## SrPd3B2 in P6/mmm
GGA-PBEsol results
total magnetic moment per atom: 0.0 Bohr magnetons per atom

## Cu2 F6 K1 Na1 in P2/m
r²SCAN results
total magnetic moment per atom: 0.0 Bohr magnetons per atom

## Li1 Mg2 N4 Tc1 in Pmn2_1
r²SCAN results
total magnetic moment per atom: 0.0 Bohr magnetons per atom

## Cu3 Li1 O4 in Cmmm
r²SCAN results
total magnetic moment per atom: 0.0 Bohr magnetons per atom

## Lu1 Pa1 Pt2 in Pmc2_1
r²SCAN results
total magnetic moment per atom: 0.0 Bohr magnetons per atom

## Ba3 Dy4 O9 in R-3c
r²SCAN results
remark: 4f moments left out
total magnetic moment per atom: 0.0 Bohr magnetons per atom

## CuGaBr4 in P-42c
HSEsol results
total magnetic moment per atom: 0.0 Bohr magnetons per atom

## Ag2 Cd1 O2 in P4_12_12
HSE06 results
total magnetic moment per atom: 0.0 Bohr magnetons per atom

## vacancy-ordered double perovskite cesium titanium iodide
r2SCAN+rVV10 results
total magnetic moment per atom: 0.0 Bohr magnetons per atom

## B4 Rh1 Y1 in Cmmm
r²SCAN results
total magnetic moment per atom: 0.0 Bohr magnetons per atom

## Br2 O1 Tl4 in I4/mmm
r²SCAN results
total magnetic moment per atom: 0.0 Bohr magnetons per atom

## Cr1 Ge1 Ir1 Ru1 in F-43m
GGA-PBE results
total magnetic moment per atom: 0.8 Bohr magnetons per atom